Computed values

Q: What does r2SCAN meta-GGA give for Fe₂Rh₆AlGa₃ intermetallic in #107?
A: The density ρ is 9.964 g/cm^3, the average nearest-neighbor distance is 2.583 Å, the unit-cell parameter a is 4.235 Å, the unit-cell parameter c is 17.94 Å, the average bond length from Al to its 8 closest atoms is 2.587 Å and the average bond length from Ga to its 8 closest atoms is 2.589 Å.

Task: estimate the r2SCAN+U+rVV10 result for CrSnF7 in C2/c.
Answer: density ρ 4.77 g/cm^3 and formation energy with respect to competing phases 9 meV per atom

Q: What does r2SCAN+rVV10 give for a-As₄₆Se₅₄ (remark: a learned potential made the glass)?
A: The density ρ is 4.43 g/cm^3.

Q: What does r2SCAN+rVV10 give for a-Si₀.₉Al₀.₁O₁.₄₁₈N₀.₃₅₅ (remark: a learned potential made the glass)?
A: The density ρ is 2.55 g/cm^3.

Q: What does r2SCAN+rVV10 give for amorphous 49.4ZrO₂-12.4La₂O₃-22.5SiO₂-15.7HfO₂ (mol%) (remark: a learned potential made the glass)?
A: The density ρ is 5.67 g/cm^3.

Task: estimate the r2SCAN+rVV10 result for amorphous 43.3ZnO-16.6Al₂O₃-29.3SnO₂-10.8In₂O₃ (mol%) (remark: a learned potential made the glass).
Answer: density ρ 5.500 g/cm^3, E 114.663 GPa, average cation coordination 4.931, mean bond distance 1.998 Å and E_form -2.083 eV/atom